First-principles data

When BaSr2Y6O12 (P-6) is calculated with r²SCAN, the bulk modulus is 122 GPa.
When GaPdHfLi (No. 216) is calculated with PET-OMAD-S+D3(BJ) (machine-learned potential), the bulk modulus is 134 GPa.
We ran PBEsol on tungsten dioxide (No. 225) (under 10 GPa pressure) and found that its bulk modulus is 372 GPa.
When Zn₂Pt₄Y₃Ca (No. 5) is calculated with PBEsol, the bulk modulus is 113 GPa.
When CoAsS (P213) is calculated with r2SCAN+rVV10, the bulk modulus is 148 GPa.
When SnGeSi₂C₂ (No. 25) ((2,2) superlattice) is calculated with PET-OMat-S (machine-learned potential), the bulk modulus is 112 GPa.
When Ti18TaFeC20 (I4/m) is calculated with r²SCAN, the bulk modulus is 262 GPa.
We ran r²SCAN on NdIr5 (P6/mmm) and found that its bulk modulus is 247 GPa.
We ran r2SCAN+U on Ba4CrNb3O12 (Im-3m) and found that its bulk modulus is 176 GPa.
We ran r2SCAN+rVV10 on In₃Tm₁₀Sb₃ (No. 189) and found that its bulk modulus is 72 GPa.
When Al₄AuYGe₂ (No. 166) is calculated with r²SCAN, the bulk modulus is 92 GPa.
When ZnCo₂Ta (No. 225) is calculated with r²SCAN, the bulk modulus is 194 GPa.
When VMnCuO₄ (No. 63) is calculated with r2SCAN+U, the bulk modulus is 122 GPa.
We ran PBEsol on VTa₂MoC₂ (No. 6) and found that its bulk modulus is 262 GPa.
We ran r²SCAN on Sc5CoPd4 (P4/mmm) and found that its bulk modulus is 117 GPa.
When ReMnRh6 (P4/mmm) is calculated with r²SCAN, the bulk modulus is 257 GPa.